With r2SCAN+rVV10, we obtain for RuTh₃SrS₃ (#221) a total spin moment of 0.00 μB per formula unit.